Calculated properties

Compound	Space group	System	Functional	Conduction-band effective mass [m₀]	experiment
rhombohedral Th3N4 (trithorium tetranitride)	R-3m, #166	-	r²SCAN	0.96	-
wurtzite zinc monoxide	P6_3mc, #186	(0001) in-plane biaxial strain of +0.8%	GGA-PBEsol	0.13	unstrained ZnO (hexagonal (C6v), P63mc): electron mass 0.28 m_e (single crystal)